Computed values

Q: What does PBEsol give for the (11-20) surface of Ga2Al2N3P (R3m) (8.2 Å film)?
A: The surface EA is 3.98 eV.

Task: estimate the HSE06 result for the (100) surface of RhSi3P3 (P21) (ending in Si over P, P, Si and Si, from the bulk band edges).
Answer: surface EA 3.94 eV

Task: estimate the r2SCAN+U result for SrCrF₄(1 0 1) (I4/mcm, #140) (outermost layer F, subsurface Cr, from the bulk band edges).
Answer: surface EA 2.08 eV

Task: estimate the HSE06 result for Mg₂CdO₃(0 1 0) (Cc, #9) (outermost layer MgCdO, subsurface O, from the bulk band edges).
Answer: surface EA 3.37 eV

Q: What does HSE06 give for the (001) surface of Y4TiO4Se4 (C2/m) (ending in Se over Ti, from the bulk band edges)?
A: The surface EA is 5.23 eV.

Q: What does r²SCAN give for chalcopyrite BeGeAs₂(1 1 0) (outermost layer As, subsurface BeGe, from the bulk band edges)?
A: The surface EA is 4.26 eV.

Q: What does r²SCAN give for the (10-10) surface of MgHgS2 (P3m1) (ending in HgS over MgS, from the bulk band edges)?
A: The surface EA is 5.10 eV.

Task: estimate the HSE06 result for CoSi₃P₃(1 0 0) (P2₁, #4) (outermost layer Si, subsurface 2 P, Si and Si, from the bulk band edges).
Answer: surface EA 3.90 eV

Task: estimate the HSE06 result for the (001) surface of Rb2Zn3S4 (Ibam) (ending in half a plane of Rb over 2 S, from the bulk band edges).
Answer: surface EA -0.60 eV

Task: estimate the HSE06 result for the (11-1) surface of Ag2Ga2Te3S (C2) (ending in AgTe over Ga, from the bulk band edges).
Answer: surface EA 4.18 eV

Task: estimate the r2SCAN+D3(BJ)-ATM+SOC result for Cs₂TlSb(1 0 0) (Imm2, #44) (6.9-Å-thick slab).
Answer: surface EA 2.22 eV

Q: What does r²SCAN give for AlSiP₃(1 0 0) (Pnma, #62) (outermost layer 3 P, subsurface Al₂Si₂, from the bulk band edges)?
A: The surface EA is 5.03 eV.

Task: estimate the AM05 result for InAlN₂(0 1 0) (Pna2₁, #33) (6.6-Å-thick slab).
Answer: surface EA 3.92 eV

Q: What does HSE06 give for the (001) surface of LaYS3 (P21/m) (ending in S over Y, from the bulk band edges)?
A: The surface EA is 4.04 eV.

Q: What does r2SCAN+rVV10 give for In₂TeS₂(0 0 1) (I4₁md, #109) (outermost layer half a layer of In, subsurface Te, from the bulk band edges)?
A: The surface EA is 3.53 eV.

Task: estimate the r²SCAN result for the (1 0 0) surface plane of arsenopyrite (FeAsS) (outermost layer As, subsurface Fe, from the bulk band edges).
Answer: surface EA 4.35 eV

Q: What does r²SCAN give for double perovskite NaCa₂IO₆(0 1 0) (outermost layer O, subsurface O, from the bulk band edges)?
A: The surface EA is 3.34 eV.

Q: What does r²SCAN give for AgBiS₂(01-12) (R-3m, #166) (outermost layer half a layer of S, subsurface AgBi, from the bulk band edges)?
A: The surface EA is 4.54 eV.

Task: estimate the r²SCAN result for RbGaCr₂O₈(0 0 1) (C2/m, #12) (outermost layer half a layer of Rb, subsurface O, from the bulk band edges).
Answer: surface EA 2.94 eV

Q: What does r2SCAN+rVV10 give for Zn₂Sn₂SbAs₃(1 0 0) (C2, #5) (outermost layer half a layer of As, subsurface ZnSn, from the bulk band edges)?
A: The surface EA is 4.71 eV.

Q: What does HSE06 give for La₃NS₃(0 0 1) (Pnma, #62) (outermost layer half a layer of S, subsurface S, from the bulk band edges)?
A: The surface EA is 3.80 eV.

Task: estimate the r2SCAN+rVV10 result for CsAuCl₄(1 0 -1) (C2/c, #15) (outermost layer Cl, subsurface Cl and CsAu, from the bulk band edges).
Answer: surface EA 5.36 eV

Q: What does HSE06 give for the (011) surface of V2O3 (Iba2) (ending in O over VO, O and 2 V, from the bulk band edges)?
A: The surface EA is 2.72 eV.

Q: What does HSE06 give for CaVO₂(21-34) (R-3m, #166) (outermost layer CaVO₂, subsurface CaVO₂, from the bulk band edges)?
A: The surface EA is -0.54 eV.

Q: What does HSE06 give for an atomically thin sheet of ZnMoF₆ (C2/m, #12) (1-layer slab)?
A: The surface EA is 5.47 eV.

Q: What does HSE06 give for Ca₂Al(SO₄)₂ClF₂·4H₂O(0 0 1) (I4/m, #87) (outermost layer F, subsurface 4 H, from the bulk band edges)?
A: The surface EA is 2.15 eV.

Task: estimate the HSE06 result for Ca₂Sb₂O₂Se₃(1 0 0) (C2/m, #12) (outermost layer half a layer of Se, subsurface Ca, from the bulk band edges).
Answer: surface EA 3.60 eV

Q: What does r²SCAN give for Ca₂TiO₄(0 0 1) (Fddd, #70) (outermost layer 2 O, subsurface Ca₂Ti, from the bulk band edges)?
A: The surface EA is 2.66 eV.

Task: estimate the HSE06 result for AgCd₂AlS₄(0 0 1) (I-42m, #121) (outermost layer half a layer of Cd, subsurface 2 S, from the bulk band edges).
Answer: surface EA 3.74 eV

Q: What does HISS+SOC give for the (001) surface of SrPo (Fm-3m) (13.5 Å film)?
A: The surface EA is 2.35 eV.

Task: estimate the PBEsol result for ScIn₂N₃(11-20) (P3m1, #156) (5.2-Å-thick slab).
Answer: surface EA 3.88 eV

Task: estimate the HSE06 result for TbRhO₃(0 0 1) (Pnma, #62) (outermost layer 2 O, subsurface O, from the bulk band edges) (remark: 4f levels left out).
Answer: surface EA 3.26 eV